First-principles data

crystal & symmetry & case & method & remark & result \\
\hline
Ag₆Ga₇O₁₄ & R3̄ & - & r2SCAN meta-GGA & - & ρ 6.84 g cm⁻³; formation energy with respect to competing phases 39 meV/atom; cohesion energy 4.27 eV per atom; total DOS at the Fermi energy 0.24 per eV per atom \\
La₃CuGeS₇ & P6₃ & Mg_La defect, under the most favorable growth conditions for the defect & r2SCAN with HSE06 band edges & further charges may be stable & defect formation energy at mid-gap 0.96 eV \\
La₂C₂N₄ClF & Pm & - & SCAN+rVV10 & doubtful & average electron effective mass 1.91 m_0 \\
TlLa₂Cl₇ & C2/m & - & r2SCAN+rVV10 & - & E_form -2.4 eV per atom \\
AgAuBi & P4/nmm & - & r2SCAN meta-GGA & - & E_form 0.0 eV per atom \\
Rb₄CePu₃S₈ & R3̄m & - & r2SCAN+rVV10 & - & E_hull 0.0 meV/atom; cohesion energy 4.71 eV per atom; ρ 5.32 g cm⁻³ \\
BaPtAuAl5 & Imm2 & - & r2SCAN meta-GGA & - & minimum platinum–aluminum bond distance d_min 2.38 Å; minimum gold–aluminum bond distance d_min 2.45 Å; minimum barium–gold bond distance d_min 3.44 Å \\
TaW₃S₇Te & P3m1 & under uniaxial strain of +3% in the [112̄0] direction & rev-vdW-DF2 & - & atomic volume 19 Å3/atom \\
Mn₇Sn & I4/mmm & - & DFT (PBEsol) & not the ground state; doubtful & magnetic moment 0.8 μB per atom \\
InAs(100)–RhSi interface & - & - & r2SCAN with HSE06 band edges & this method failed a lab check: a barrier's change between two contacts on one III–V crystal; this method failed a lab check: a barrier's change between two nitrides or other such compounds on Si or Ge & Ec − EF at the interface -0.334 eV; EF − Ev at the interface 0.583 eV \\
B₄PAs₂Sb & Pmm2 & - & r2SCAN meta-GGA & - & atomic volume 14 Å3/atom \\
FrGa₃Cl₈ & C2/m & - & r2SCAN+rVV10 & - & Vzz(Fr) 17.8 ×10²¹ V/m²; Fr quadrupolar asymmetry parameter ηQ 0.98 \\